At the PBEsol+DMFT level, W<sub>2</sub>TiS<sub>5</sub>Te in Cm shows a largest persistent d-electron local moment in the paramagnet of 0.040 Bohr magnetons and a maximum short-time (τ = 0) d-shell moment of 1.511 Bohr magnetons.